HfTiO₄ (P-1, #2), aluminum incorporated on the hafnium sublattice; r2SCAN with HSE06 band edges; zero phonon line (electron capture at charge 0) 3.97 eV
V4Rh2Pt3 (C2/m); DFT (r2SCAN); states at the Fermi level 0.76 per eV per atom
C₄H₆AgN₃O₅ (Pnma, #62); r2SCAN+rVV10; volume 9.5 Å³ per atom
amorphous 21.2Al₂O₃-8.5TiO₂-70.3TeO₂ (mol%); r2SCAN+rVV10 (remark: a learned potential made the glass); harmonic heat capacity (100 K) 0.195 J/(g K); harmonic heat capacity (150 K) 0.282 J/(g K); harmonic heat capacity (200 K) 0.351 J/(g K); harmonic heat capacity (250 K) 0.405 J/(g K); harmonic heat capacity (300 K) 0.445 J/(g K); harmonic heat capacity (400 K) 0.500 J/(g K)
ZnTe (P6₃mc, #186), tellurium-on-zinc antisite, 2b site (1/3, 2/3, 0.75); DD-RSH-CAM (remark: further charges may be stable); transition level above valence band (+2/+1) 0.35 eV; transition level below conduction band (+2/+1) 2.46 eV; transition level above valence band (+1/0) 0.63 eV; transition level below conduction band (+1/0) 2.19 eV; transition level above valence band (0/-2) 1.73 eV; transition level below conduction band (0/-2) 1.08 eV
scheelite-type CaZnF₄; DFT (r2SCAN); rms displacement along one axis at 298 K (Ca) 0.097 Å; rms displacement along one axis at 298 K (Zn) 0.111 Å; rms displacement along one axis at 298 K (F) 0.131 Å
Sc3Pd2Mg3Si (P-62m); hybrid DFT (HSE06); formation energy -0.60 eV per atom
NaAgCl₅ (C2/c, #15); r2SCAN+rVV10; sunlight absorbed by an opaque piece 78 %; daylight through a 10 nm film 78 %; width of hyperbolic range 0.95 eV; mean interband ε2 from 800 to 2500 nm 0.50
SrGa₂As₂ (P2/m, #10); DFT (r2SCAN); elastic constant (C11) 99.8 GPa; elastic constant (C12) 46.1 GPa; elastic constant (C13) 22.2 GPa; elastic constant (C22) 120 GPa; elastic constant (C23) 11.6 GPa; elastic constant (C33) 133 GPa
CaMg₂In₂ (I4/mmm, #139); DFT (r2SCAN); width of hyperbolic range 0.07 eV; mean interband ε2 from 800 to 2500 nm 19
AuCu on AlGaN2(000-1); DFT (r2SCAN); interface energy 1.81 J/m²
Sr₄Zr₃TiO₁₂ (P-1, #2); r2SCAN with HSE06 band edges (remark: only lower bounds); p type limit above valence band 1.29 eV; n type limit below conduction band -0.66 eV
Bi2GeO5 (Cmc21), interstitial Ge, in the growth that favours it most; r2SCAN with HSE06 band edges (remark: further charges may be stable); formation energy with Fermi level at valence band top (charge +4) -5.61 eV; formation energy with Fermi level at valence band top (charge +3) -3.24 eV; formation energy with Fermi level at valence band top (charge 0) 4.49 eV
Immm LiC(112) on Fm-3m LiCl(100), fit 2; r2SCAN+rVV10 with HSE06 band edges; valence offset (film less substrate) 1.00 eV; conduction offset (film less substrate) -2.25 eV
Y₂MoTe₃O₁₂ (Pnma, #62); r2SCAN + spin-orbit coupling; valence spin splitting 0.00 meV; valence spin splitting coefficient α 0.00 eV Å; conduction spin splitting 0.00 meV; conduction spin splitting coefficient α 0.00 eV Å
TaTi₂S₂Se₄ (Cm, #8); PBEsol+DMFT; largest lasting moment of a d shell in the paramagnet 0.121 μB; largest instantaneous moment of a d shell 1.498 μB; mass enhancement of the quasiparticles 1.111